First-principles data

Task: estimate the r2SCAN result for Sn2Al2Se3S (space group #42).
Answer: maximum distance from Se to its first-shell neighbors 2.425 Å

Task: estimate the r2SCAN+rVV10 result for HgPbSe2 (space group #38) (at p = 1 GPa).
Answer: maximum distance from Se to its first-shell neighbors 2.977 Å and relative volume variation -2.520 %